* Rb5Sb2Br2 [Cmce]: r2SCAN+rVV10 electrons per atom (filled shells, Rb 4p) 6.0, band centre from the Fermi level (filled shells, Rb 4p) -12.27 eV, electrons per atom (filled shells, Sb 5s) 1.7, band centre from the Fermi level (filled shells, Sb 5s) -8.28 eV, electrons per atom (filled shells, Sb 5p) 4.1, band centre from the Fermi level (filled shells, Sb 5p) -1.35 eV
* V10Ge6B [P-31m]: r2SCAN electrons per atom (filled shells, V 3d) 4.0, band centre from the Fermi level (filled shells, V 3d) -2.11 eV, electrons per atom (filled shells, Ge 4s) 1.3, band centre from the Fermi level (filled shells, Ge 4s) -9.79 eV, electrons per atom (filled shells, Ge 4p) 3.1, band centre from the Fermi level (filled shells, Ge 4p) -3.96 eV
* ScNi2Zn [I4/mmm]: r2SCAN electrons per atom (filled shells, Sc 3d) 2.1, band centre from the Fermi level (filled shells, Sc 3d) -2.45 eV, electrons per atom (filled shells, Ni 3d) 8.9, band centre from the Fermi level (filled shells, Ni 3d) -1.94 eV, electrons per atom (filled shells, Zn 3d) 9.9, band centre from the Fermi level (filled shells, Zn 3d) -7.17 eV
* Sc2N [R-3m]: r2SCAN electrons per atom (filled shells, Sc 3d) 1.7, band centre from the Fermi level (filled shells, Sc 3d) -2.14 eV, electrons per atom (filled shells, N 2p) 4.2, band centre from the Fermi level (filled shells, N 2p) -4.37 eV
* Sr2YbRuO6 [P21/c]: r2SCAN electrons per atom (filled shells, O 2p) 5.0, band centre from the valence band top (filled shells, O 2p) -2.60 eV
* Ca3TeSe2 [P-3m1]: r2SCAN+rVV10 electrons per atom (filled shells, Te 5s) 1.8, band centre from the valence band top (filled shells, Te 5s) -10.05 eV, electrons per atom (filled shells, Te 5p) 5.4, band centre from the valence band top (filled shells, Te 5p) -1.58 eV, electrons per atom (filled shells, Se 4p) 5.4, band centre from the valence band top (filled shells, Se 4p) -2.19 eV
* CrB-type MnB: r2SCAN electrons per atom (filled shells, Mn 3d) 5.8, band centre from the Fermi level (filled shells, Mn 3d) -2.57 eV, electrons per atom (filled shells, B 2p) 2.7, band centre from the Fermi level (filled shells, B 2p) -5.18 eV
* La2Si [C2/m]: r2SCAN electrons per atom (filled shells, La 5d) 2.2, band centre from the Fermi level (filled shells, La 5d) -1.31 eV, electrons per atom (filled shells, La 4f) 0.1, band centre from the Fermi level (filled shells, La 4f) -1.09 eV, electrons per atom (filled shells, Si 3p) 2.9, band centre from the Fermi level (filled shells, Si 3p) -2.13 eV
* Mg2Au5 [C2/c]: r2SCAN electrons per atom (filled shells, Au 5d) 9.8, band centre from the Fermi level (filled shells, Au 5d) -4.67 eV
* BaSc(BO3)2 [C2/c]: r2SCAN electrons per atom (filled shells, Ba 5p) 5.9, band centre from the valence band top (filled shells, Ba 5p) -10.34 eV, electrons per atom (filled shells, Sc 3d) 1.1, band centre from the valence band top (filled shells, Sc 3d) -3.06 eV, electrons per atom (filled shells, B 2p) 1.0, band centre from the valence band top (filled shells, B 2p) -4.00 eV
* Mn3(AsO4)2 [P2_1/c]: r2SCAN+U electrons per atom (filled shells, Mn 3d) 5.2, band centre from the valence band top (filled shells, Mn 3d) -2.46 eV, electrons per atom (filled shells, As 4s) 0.5, band centre from the valence band top (filled shells, As 4s) -9.75 eV, electrons per atom (filled shells, As 4p) 1.2, band centre from the valence band top (filled shells, As 4p) -6.11 eV
* RbAlSi [P4/nmm]: r2SCAN electrons per atom (filled shells, Rb 4p) 6.0, band centre from the Fermi level (filled shells, Rb 4p) -12.61 eV, electrons per atom (filled shells, Al 3p) 1.9, band centre from the Fermi level (filled shells, Al 3p) -4.32 eV, electrons per atom (filled shells, Si 3p) 3.4, band centre from the Fermi level (filled shells, Si 3p) -2.13 eV